First-principles data

When orthorhombic Zr8Co3Pd (C222, No. 21) is calculated with r²SCAN, the electronic density of states at the Fermi level N(E_F) is 1.00 per eV per atom. When alpha-TiNI (Pmmn) (at 600 K) is calculated with r2SCAN+rVV10, the phonon frequency below which 50% of the heat is carried is 63 1/cm and the phonon frequency below which 90% of the heat is carried is 476 1/cm. When Ba4NiSbO8 (Cmmm) is calculated with r2SCAN+U, the rms displacement of Ba along the a axis at 298 K is 0.084 Å, the b-axis RMS displacement of Ba at 298 K is 0.072 Å, the u_rms of Ba along c at 298 K is 0.083 Å, the rms displacement of Ni along the a axis at 298 K is 0.070 Å, the b-axis RMS displacement of Ni at 298 K is 0.065 Å and the u_rms of Ni along c at 298 K is 0.070 Å. We ran r²SCAN on monoclinic Rb2Na2IrO4 (P2_1/c, No. 14) and found that its spin-orbit-corrected cohesive energy E_coh is 3.79 eV atom⁻¹. We ran r2SCAN + spin-orbit coupling on NiRh4 (Immm) and found that its spin magnetisation is 0.30 T. When monoclinic AuGeAs2 (C2/m, No. 12) (+0.75% biaxial strain in the (010) plane) is calculated with r²SCAN, the lowest optical-branch frequency at the BZ center (negative for an imaginary mode) is 37.08 1/cm. We ran r2SCAN+rVV10 on a (110)-oriented gamma-copper(I) bromide surface and found that its surface energy σ is 0.20 J/m^2. When tetragonal Cu2InGaSe4 (I-4, No. 82) is calculated with r²SCAN, the single-axis rms displacement u_rms (Cu, 298 K) is 0.132 Å, the single-axis rms displacement u_rms (In, 298 K) is 0.108 Å, the single-axis rms displacement u_rms (Ga, 298 K) is 0.102 Å and the single-axis rms displacement u_rms (Se, 298 K) is 0.100 Å. We ran r2SCAN+SOC on Al substituting for Ta in TaB2 (P-3m1) (1 in 18) and found that its substitutional energy is 2.03 eV. When the (110) surface of HgZn2S3 (P21) (3.8 Å film) is calculated with HISS, the conduction band minimum below the vacuum level is 3.19 eV. We ran r2SCAN+U on triclinic MnTi3Sb2(PO4)6 (P1, No. 1) and found that its atomic volume is 13.5 Å3/atom. We ran HSE on monoclinic CsKCd2OSe2 (Cm, No. 8) and found that its heat of formation is -1.08 eV atom⁻¹. When Ga vacancy in GaAl3N4 (Pm) (in the growth that favours it most) is calculated with r2SCAN with HSE06 band edges (remark: further charges may be stable), the ΔH_f (E_F = E_VBM + E_g/2) is 6.71 eV. We ran HSE on Cu3MnO6 (P21/c) and found that its calculated electronic band gap is 0.00 eV. When tetragonal CaW2Al4 (I4/mmm, No. 139) is calculated with r²SCAN, the unscreened Drude ħω_p is 4.12 eV, the minimum unscreened plasma energy over polarizations is 3.60 eV, the ħω of the lowest plasmon is 17.05 eV, the absorptance averaged over the solar spectrum in the opaque limit is 48 %, the T_lum (film thickness 10 nm) is 29 % and the spectral extent of optical hyperbolicity is 0.00 eV. We ran r²SCAN on tetragonal WPt12Cu3 (P4/mmm, No. 123) and found that its V_zz at the W nucleus is 2.08 ×10²¹ V/m² and its EFG asymmetry parameter η at the W site is 0.00. When a neutral Sn-site vacancy (site 2 of 6) in monoclinic CdSn6ZnO8 (Pm, No. 6) (32-atom cell, from the pure elements) is calculated with LDA (remark: doubtful: it includes the strain energy of another functional's geometry), the energy of formation is 1.85 eV. When monoclinic AlAsSe3 (C2/m, No. 12) is calculated with r2SCAN+rVV10, the energy offset between the first and second valence bands is 0.09 eV. We ran r²SCAN on NaIn3F6 (Fm-3m) and found that its energy offset between the first and second valence bands is 0.03 eV. We ran r2SCAN + spin-orbit coupling on triclinic C16H13FO2S (P-1, No. 2) and found that its E_g (r2SCAN+SOC) is 2.85 eV. We ran r2SCAN shifted to the HSE06 gap + spin-orbit coupling on tetragonal KMg4Bi3 (P4/mmm, No. 123) and found that its calculated onset–gap separation (E_onset − E_gap) is 0.37 eV, its lowest photon energy with direct absorption coefficient α_dir ≥ 10 μm⁻¹ is 1.72 eV, its α_dir(589 nm) is 18 per μm and its theoretical maximum power conversion efficiency of a 0.5 μm thick solar cell from direct absorption is 6.9 %. We ran r²SCAN on ZrNi2Ga3 (P6/mmm) and found that its absorption cross section per unit volume of a small sphere in water from 400 to 700 nm is 13 μm²/μm³ and its absorption cross section per unit volume of a small sphere in water from 700 to 1350 nm is 6.4 μm²/μm³. We ran r2SCAN+rVV10 on trigonal PbTiGe4O12 (P-31m, No. 162) and found that its heat of formation is -1.97 eV atom⁻¹. When FeRuCo16 (C2/m) is calculated with HSE (remark: doubtful: it includes the strain energy of another functional's geometry), the heat of formation is -0.14 eV atom⁻¹.